Simulation summary

compound  symmetry  functional  result
BaLaMgTaO6  F-43m  r2SCAN shifted to the HSE06 gap  n(0) 2.05; electronic part of the relative permittivity (εel) 4.20; n(589 nm) 2.09; Abbe's number 37; direct absorption edge (α = 1 μm⁻¹) 5.22 eV; calculated onset energy in excess of the band gap Eg 0.12 eV
rubidium thallium vanadium selenide (RbTl2VSe4)  I-42m  r2SCAN+rVV10 shifted to the HSE06 gap  n(0) 2.73; electronic part of the relative permittivity (εel) 7.45; n(589 nm) 3.26; long-wavelength Δn 0.382; Δn at 589 nm 0.707; direct absorption edge (α = 1 μm⁻¹) 2.29 eV
calcium cerium hafnium nitride (Ca2CeHfN4)  P2/m  r2SCAN shifted to the HSE06 gap  n(0) 2.76; electronic part of the relative permittivity (εel) 7.63; n(589 nm) 3.24; long-wavelength Δn 0.277; Δn at 589 nm 0.453; direct absorption edge (α = 1 μm⁻¹) 1.89 eV
potassium lead molybdenum fluoride (KPb2MoF8)  P2/m  r2SCAN+U shifted to the HSE06 gap  n(0) 1.73; electronic part of the relative permittivity (εel) 2.99; n(589 nm) 1.76; long-wavelength Δn 0.041; Δn at 589 nm 0.042; Abbe's number 30
rubidium magnesium trichloride  P6_3/mmc  r2SCAN+rVV10 shifted to the HSE06 gap  n(0) 1.67; electronic part of the relative permittivity (εel) 2.79; n(589 nm) 1.69; long-wavelength Δn 0.003; Δn at 589 nm 0.003; Abbe's number 53
lithium silver calcium bromide (LiAg2CaBr6)  P-1  r2SCAN+rVV10 shifted to the HSE06 gap  n(0) 3.83; electronic part of the relative permittivity (εel) 14.7; n(589 nm) 1.89; long-wavelength Δn 3.257; Δn at 589 nm 0.120; direct absorption edge (α = 1 μm⁻¹) 0.49 eV
Bi6ZnO4(AsO4)4  P1  r2SCAN shifted to the HSE06 gap + SOC  n(0) 2.12; electronic part of the relative permittivity (εel) 4.48; n(589 nm) 2.18; long-wavelength Δn 0.042; Δn at 589 nm 0.049; Abbe's number 23
yttrium bismuth molybdenum oxide (YBi3Mo2O12)  C2/c  r2SCAN shifted to the HSE06 gap  n(0) 2.25; electronic part of the relative permittivity (εel) 5.06; n(589 nm) 2.33; long-wavelength Δn 0.071; Δn at 589 nm 0.089; Abbe's number 20
In5Se5Cl  P2_1/m  r2SCAN+rVV10 shifted to the HSE06 gap  n(0) 2.93; electronic part of the relative permittivity (εel) 8.59; n(589 nm) 3.42; long-wavelength Δn 0.178; Δn at 589 nm 0.344; direct absorption edge (α = 1 μm⁻¹) 1.61 eV
K4CeY3Se8  R-3m  r2SCAN+rVV10 shifted to the HSE06 gap  n(0) 2.09; electronic part of the relative permittivity (εel) 4.37; n(589 nm) 2.16; long-wavelength Δn 0.093; Δn at 589 nm 0.110; Abbe's number 22
lanthanum bismuth telluride (LaBiTe)  Pnma  r2SCAN+rVV10 shifted to the HSE06 gap  n(0) 4.04; electronic part of the relative permittivity (εel) 16.3; n(589 nm) 4.84; long-wavelength Δn 0.599; Δn at 589 nm 1.398; direct absorption edge (α = 1 μm⁻¹) 1.06 eV
CaPdIO6  P-31c  r2SCAN shifted to the HSE06 gap  n(0) 2.11; electronic part of the relative permittivity (εel) 4.46; n(589 nm) 2.33; long-wavelength Δn 0.330; Δn at 589 nm 0.660; direct absorption edge (α = 1 μm⁻¹) 2.18 eV
SmPSe4  P-1  r2SCAN+rVV10 shifted to the HSE06 gap  n(0) 2.54; electronic part of the relative permittivity (εel) 6.44; n(589 nm) 2.76; long-wavelength Δn 0.187; Δn at 589 nm 0.229; direct absorption edge (α = 1 μm⁻¹) 2.47 eV
CaSnP4O12  C2/c  r2SCAN shifted to the HSE06 gap  n(0) 1.64; electronic part of the relative permittivity (εel) 2.70; n(589 nm) 1.67; long-wavelength Δn 0.039; Δn at 589 nm 0.043; Abbe's number 38
barium gold antimonide (Ba8AuSb5)  I-4  r2SCAN+rVV10 shifted to the HSE06 gap  n(0) 3.22; electronic part of the relative permittivity (εel) 10.4; n(589 nm) 3.63; long-wavelength Δn 0.205; Δn at 589 nm 0.069; direct absorption edge (α = 1 μm⁻¹) 1.30 eV
Mg14CrVO16  Pmmm  r2SCAN+U shifted to the HSE06 gap  n(0) 1.74; electronic part of the relative permittivity (εel) 3.04; n(589 nm) 1.77; long-wavelength Δn 0.029; Δn at 589 nm 0.038; direct absorption edge (α = 1 μm⁻¹) 2.81 eV
Cr4OF11  P2  r2SCAN+U shifted to the HSE06 gap  n(0) 1.75; electronic part of the relative permittivity (εel) 3.08; n(589 nm) 1.83; long-wavelength Δn 0.306; Δn at 589 nm 0.434; direct absorption edge (α = 1 μm⁻¹) 3.05 eV
potassium lanthanum scandium selenide (K3La2ScSe6)  C2/m  r2SCAN+rVV10 shifted to the HSE06 gap  n(0) 2.29; electronic part of the relative permittivity (εel) 5.26; n(589 nm) 2.46; long-wavelength Δn 0.144; Δn at 589 nm 0.201; Abbe's number 9.4
Li2HgP4O12  P21/c  r2SCAN shifted to the HSE06 gap  n(0) 1.64; electronic part of the relative permittivity (εel) 2.69; n(589 nm) 1.66; long-wavelength Δn 0.041; Δn at 589 nm 0.043; Abbe's number 63
FeGe2O4  Imma  r2SCAN+U shifted to the HSE06 gap  n(0) 2.28; electronic part of the relative permittivity (εel) 5.19; n(589 nm) 2.50; long-wavelength Δn 0.051; Δn at 589 nm 0.131; direct absorption edge (α = 1 μm⁻¹) 2.37 eV
Sc2OSe2  Ibam  r2SCAN shifted to the HSE06 gap  n(0) 2.90; electronic part of the relative permittivity (εel) 8.42; n(589 nm) 3.34; long-wavelength Δn 0.341; Δn at 589 nm 0.662; direct absorption edge (α = 1 μm⁻¹) 1.89 eV
BaLa2Cr2TiO9  Cmmm  r2SCAN+U shifted to the HSE06 gap  n(0) 2.26; electronic part of the relative permittivity (εel) 5.09; n(589 nm) 2.33; long-wavelength Δn 0.031; Δn at 589 nm 0.043; Abbe's number 22
barium cadmium gallium fluoride (BaCdGaF7)  C2/c  r2SCAN shifted to the HSE06 gap  n(0) 1.52; electronic part of the relative permittivity (εel) 2.32; n(589 nm) 1.53; long-wavelength Δn 0.001; Δn at 589 nm 0.001; Abbe's number 89
yttrium indium oxide (Y3InO6)  R-3  r2SCAN shifted to the HSE06 gap  n(0) 1.90; electronic part of the relative permittivity (εel) 3.60; n(589 nm) 1.93; long-wavelength Δn 0.006; Δn at 589 nm 0.006; Abbe's number 43
cesium lanthanum oxide (CsLaO2)  R-3m  r2SCAN shifted to the HSE06 gap  n(0) 1.91; electronic part of the relative permittivity (εel) 3.65; n(589 nm) 1.95; long-wavelength Δn 0.062; Δn at 589 nm 0.067; Abbe's number 34
scandium indium fluoride (ScIn3F6)  Fmmm  r2SCAN shifted to the HSE06 gap  n(0) 2.09; electronic part of the relative permittivity (εel) 4.36; n(589 nm) 2.56; long-wavelength Δn 0.405; Δn at 589 nm 1.225; direct absorption edge (α = 1 μm⁻¹) 2.15 eV
barium lutetium oxide (Ba3Lu4O9)  R3  r2SCAN shifted to the HSE06 gap  n(0) 1.96; electronic part of the relative permittivity (εel) 3.85; n(589 nm) 2.00; long-wavelength Δn 0.029; Δn at 589 nm 0.033; Abbe's number 39
YCd2SbO6  R3  r2SCAN shifted to the HSE06 gap  n(0) 1.97; electronic part of the relative permittivity (εel) 3.87; n(589 nm) 2.01; long-wavelength Δn 0.041; Δn at 589 nm 0.044; Abbe's number 32
potassium protactinium niobium oxide (K2PaNbO6)  P4mm  r2SCAN shifted to the HSE06 gap  n(0) 2.02; electronic part of the relative permittivity (εel) 4.09; n(589 nm) 2.08; long-wavelength Δn 0.030; Δn at 589 nm 0.039; Abbe's number 26
rubidium beryllium bromide (Rb2BeBr4)  P2_1/m  r2SCAN+rVV10 shifted to the HSE06 gap  n(0) 1.71; electronic part of the relative permittivity (εel) 2.92; n(589 nm) 1.73; long-wavelength Δn 0.005; Δn at 589 nm 0.006; Abbe's number 41
potassium aluminum phosphide (KAlP)  C2/m  r2SCAN shifted to the HSE06 gap  n(0) 2.67; electronic part of the relative permittivity (εel) 7.12; n(589 nm) 3.07; long-wavelength Δn 0.261; Δn at 589 nm 0.591; direct absorption edge (α = 1 μm⁻¹) 2.18 eV
K2Cu2GeS4  P2/c  r2SCAN shifted to the HSE06 gap  n(0) 2.27; electronic part of the relative permittivity (εel) 5.14; n(589 nm) 2.41; long-wavelength Δn 0.167; Δn at 589 nm 0.218; direct absorption edge (α = 1 μm⁻¹) 2.73 eV